Computed values

orthorhombic Y2Pd [Pnma], (100) facet, top layer Y, then Pd and, on the other side, top layer Y, then Y
functional: r2SCAN meta-GGA
mean surface energy: 1.21 J/m²
mean tensile surface stress averaged over directions: 1.6 N/m

orthorhombic Zr4AlC2 [Cmcm], (010) facet, top layer 2 Zr, then Zr and, on the other side, top layer Zr, then Al
functional: r2SCAN meta-GGA
mean surface energy: 2.53 J/m²
mean tensile surface stress averaged over directions: 0.6 N/m

orthorhombic Hf3SiN [Cmcm], (001) facet, top layer HfSi, then Hf and, on the other side, top layer Hf, then N
functional: r2SCAN meta-GGA
mean surface energy: 2.41 J/m²
mean tensile surface stress averaged over directions: 2.9 N/m

cubic Laves phase MgCu2, (110) facet, top layer MgCu, then Cu and, on the other side, top layer Cu, then MgCu
functional: r2SCAN meta-GGA
mean surface energy: 1.43 J/m²
mean tensile surface stress averaged over directions: 0.8 N/m

hexagonal CaNi2Si [P63/mmc], (10-11) facet, top layer Si, then Ni and, on the other side, top layer Ni, then Ni and Ca
functional: r2SCAN meta-GGA
mean surface energy: 1.69 J/m²
mean tensile surface stress averaged over directions: 0.8 N/m

hexagonal MnNiP [P-62m], (11-21) facet, top layer 2 P, then 2 Mn and, on the other side, top layer NiP, then Mn
functional: r2SCAN meta-GGA
mean surface energy: 1.20 J/m²
mean tensile surface stress averaged over directions: 1.7 N/m

WMoNiB2 [Imm2], (011) surface, ending in half a plane of Ni over WB and, on the other side, ending in half a plane of Ni over MoB
functional: r2SCAN meta-GGA
mean surface energy: 3.57 J/m²
mean tensile surface stress averaged over directions: 4.1 N/m

trigonal BaCaMgF6 [P-31c], (10-11) facet, top layer F, then BaF (out of BaF2) and Mg and, on the other side, top layer F (out of BaF2), then Mg and F
functional: r2SCAN meta-GGA
mean surface energy: 0.60 J/m²
filled surface states above valence top: 0.51 eV
empty surface states below conduction bottom: 0.18 eV
mean tensile surface stress averaged over directions: 0.1 N/m